Computed values

* CuAu-ordered Ga2PAs (P-4m2): DFT (r2SCAN) volume of the unit cell 85.99 Å³, number of atoms in the cell 4